First-principles data

At the HSE level, K3Mo4O12 (R-3) shows a net magnetic moment of 3.00 μB per formula unit.
According to r²SCAN+SOC, Fe2Ga2S5 (#194) (remark: not the ground state) has a magnetic moment of 8.00 μB per formula unit.
At the r²SCAN level, Ni2Pd4Pt3 (C2/m) shows a total magnetization of 4.32 μB per formula unit.
At the r²SCAN level, Hf3TiTa4Si9P3S4 (P4mm) shows a magnetic moment per formula unit of 0.00 μB.
According to r²SCAN, LiAg4As2 (#166) has a total spin moment of 0.00 μB per formula unit.
According to r²SCAN, Nb4O3N (#223) has a total magnetization of 0.00 μB per formula unit.
According to r²SCAN, Hf3Ru3As2P (#189) has a magnetic moment per formula unit of 0.00 μB.
At the r²SCAN level, Bi3Rh3W5O24 (P1) shows a net magnetisation per formula unit of 0.00 Bohr magnetons.
According to r²SCAN, ZrAgIn2 (#123) has a total spin moment of 0.00 μB/formula unit.
At the HSE level, CaRhF6 (#166) (remark: another spin order may be lower) shows a total magnetization of 1.00 μB per formula unit.
According to GGA-PBEsol, Mn3BN3 (#123) (remark: another spin order may be lower) has a total spin moment per formula unit of 8.20 μB.
At the r²SCAN level, Zr8Sn (#139) shows a magnetic moment of 0.00 μB/formula unit.
At the r²SCAN level, Ba4LaNb3O12 (#42) shows a magnetic moment per formula unit of 0.00 μB.
According to r²SCAN+rVV10, Tl2Po2O5 (#119) has a net moment of 0.00 μB/formula unit.
According to LDA+U, Sr2ZrMnO6 (#225) (remark: not the ground state) has a total magnetic moment of 3.0 μB per formula unit.
According to HSE, Sr3MnFeO7 (#107) has a magnetic moment of 7.00 μB per formula unit.
At the r²SCAN+rVV10 level, SrLuO(PO4) (#15) shows a total spin moment per formula unit of 0.00 μB.
At the r²SCAN+U level, K2NpPuBr8 (P-1) shows a magnetic moment per formula unit of 9.0 μB.
At the r²SCAN level, Tl5Te2Cl (#140) shows a net magnetisation per formula unit of 0.00 Bohr magnetons.
At the r²SCAN level, VCo2Zn (#225) shows a magnetic moment per formula unit of 0.00 μB.
At the r²SCAN level, B13C2 (R-3m) shows a total spin moment of 0.00 μB per formula unit.
At the HSE level, Li2CuAlSb2 (#115) shows a total magnetic moment of 0.00 μB/formula unit.
According to r²SCAN+rVV10, CrRh2Te4 (#12) has a magnetic moment per formula unit of 0.00 μB.
According to rVV10, FeCoNi3Pt3 (C2/m) (remark: another spin order may be lower) has a total spin moment of 7.98 μB/formula unit.